r2SCAN meta-GGA run on YBiMg2O6 (space group R3) finished: slope of E_g versus pressure = 17.1 meV/GPa, calculated volumetric deformation potential of the energy gap = -2.23 eV, bulk modulus = 130 GPa
r2SCAN+U run on tin vanadium fluoride Sn2VF6 (space group C2/c, no. 15) finished: slope of E_g versus pressure = 197 meV/GPa, calculated volumetric deformation potential of the energy gap = -3.21 eV, calculated logarithmic volume derivative of the minimum direct bandgap = -3.22 eV, slope of ln(magnetic moment) vs. ln(volume) = 0.01, bulk modulus = 16.3 GPa
r2SCAN meta-GGA run on Na2BO2(OH) (space group Pnma, no. 62) finished: slope of E_g versus pressure = 99.5 meV/GPa, calculated volumetric deformation potential of the energy gap = -5.01 eV, calculated logarithmic volume derivative of the minimum direct bandgap = -5.01 eV, bulk modulus = 50.4 GPa
r2SCAN meta-GGA run on Cs2B12Cl12 (cesium dodecachlorododecaborate) (space group R-3, no. 148) finished: slope of E_g versus pressure = 106 meV/GPa, calculated volumetric deformation potential of the energy gap = -0.69 eV, calculated logarithmic volume derivative of the minimum direct bandgap = -0.69 eV, bulk modulus = 6.5 GPa
r2SCAN meta-GGA run on Sn(AsO4)F (space group Pnma, no. 62) finished: slope of E_g versus pressure = 47.7 meV/GPa, calculated volumetric deformation potential of the energy gap = -1.85 eV, calculated logarithmic volume derivative of the minimum direct bandgap = -1.85 eV, bulk modulus = 38.8 GPa
r2SCAN+rVV10 run on erbium silver telluride ErAgTe2 (space group P-421m, no. 113) (remark: 4f levels left out) finished: slope of E_g versus pressure = -23.3 meV/GPa, calculated volumetric deformation potential of the energy gap = 1.16 eV, calculated logarithmic volume derivative of the minimum direct bandgap = 0.83 eV, bulk modulus = 49.8 GPa
r2SCAN meta-GGA run on BaGe4O9 (barium tetragermanate) (space group P321, no. 150) finished: slope of E_g versus pressure = 64.1 meV/GPa, calculated volumetric deformation potential of the energy gap = -6.34 eV, calculated logarithmic volume derivative of the minimum direct bandgap = -6.34 eV, bulk modulus = 98.9 GPa
r2SCAN+rVV10 run on chromium tin selenide CrSnSe3 (space group R-3, no. 148) finished: slope of E_g versus pressure = -62.1 meV/GPa, calculated volumetric deformation potential of the energy gap = 1.99 eV, calculated logarithmic volume derivative of the minimum direct bandgap = -0.14 eV, slope of ln(magnetic moment) vs. ln(volume) = 0.21, bulk modulus = 32.1 GPa